Simulation summary

DyCuSb2 in #129 / r²SCAN / unscreened Drude plasma frequency ħω_p 5.04 eV / smallest principal value of unscreened ħω_p 2.26 eV / lowest-energy plasmon 15.37 eV / solar absorptance of an opaque sample 45 % / daylight transmittance of a 10 nm film 26 % / spectral width of the indefinite-permittivity range 0.00 eV
SrPdSb2O6 in #146, keeping the SrPdBi2O6 lattice / HSE06 / CBM effective mass 1.09 mₑ
Co2HfGa in #123, +3% (001) biaxial strain, out-of-plane dimension fixed / r²SCAN / frequency of the lowest Γ-point optical mode (negative values denote imaginary frequencies) 97.95 cm-1
La2Zn7Sn in #115 / r²SCAN / avg. Bader charge (La) 1.48 e / avg. Bader charge (Zn) -0.36 e / avg. Bader charge (Sn) -0.43 e
LaPd4In2 in #139, V_Pd^0, palladium chemical potential at its upper limit / r²SCAN / defect formation enthalpy ΔH_f 1.13 eV
CsNd(SeO3)2 in C2/c / r²SCAN / cesium electric field gradient (V_zz) -9.45 ×10²¹ V/m² / asymmetry parameter of the electric field gradient at Cs 0.34 / modulus of the cesium nuclear quadrupole coupling e²Qq/h 0.784 MHz / highest zero-field quadrupole resonance frequency of the Cs nuclei 0.166 MHz / selenium electric field gradient (V_zz) -34.8 ×10²¹ V/m² / asymmetry parameter of the electric field gradient at Se 0.18
ScPtPdIn in #216 / WC / DOS near E_F (about ±0.2 eV) 0.476 states/eV per atom / ⟨v_F⟩ 6.617 10⁵ m/s
LaAsP4 in #11 / r2SCAN shifted to the HSE06 gap / refractive index n_c at 589 nm 3.47 / n(589 nm) for E ⊥ bc 3.84 / index of refraction for b-polarized light (589 nm) 3.86
Sr2InO3F in #129 / r²SCAN / minimum indium–oxygen bond distance d_min 2.08 angstrom / minimum strontium–oxygen bond distance d_min 2.35 angstrom / minimum strontium–fluorine bond distance d_min 2.44 angstrom
PtTi2Se2Te4 in P-6m2, on the lattice of PtMo2Se2Te4 / vdW-DF / DOS near E_F (about ±0.2 eV) 0.678 states/eV per atom
NiScAlO4 in #74 / r2SCAN+U / second-order elastic constant C44 108 GPa / second-order elastic constant C55 102 GPa / second-order elastic constant C66 88.0 GPa
ordered InSe0.625S0.375 in #8 / B3LYP / calculated energy gap 1.65 eV
Mg4NiO5 in #12, temperature: 300 K / r2SCAN+U / median mean free path of heat carriers 67 nm / median speed of heat-carrying phonons 5.2 km s⁻¹ / median lifetime of the phonons responsible for heat conduction 13 ps
BaSrPdAg in #38 / r²SCAN / phonon energy at which the cumulative resistivity at 77 K reaches 50% of its total 7.7 meV
GeSe3 in #20 / r2SCAN+rVV10 / E_form -0.19 eV/atom
SrMg2Pd2Sn2 in #166 / r²SCAN / average Bader volume of Sr 21.5 Å^3 / average Bader volume of Mg 6.3 Å^3 / average Bader volume of Pd 27.8 Å^3 / average Bader volume of Sn 35.2 Å^3